[r2SCAN] hexagonal Ca2PdCuSb2 (space group P-6m2): electric field gradient (EFG) V_zz at calcium nuclei = -0.26 ×10²¹ V/m², EFG asymmetry parameter η at the Ca site = 0.00, size of the Ca NMR quadrupolar coupling C_Q = 0.256 MHz, highest ν_NQR(Ca) = 0.055 MHz, electric field gradient (EFG) V_zz at palladium nuclei = 3.76 ×10²¹ V/m², EFG asymmetry parameter η at the Pd site = 0.00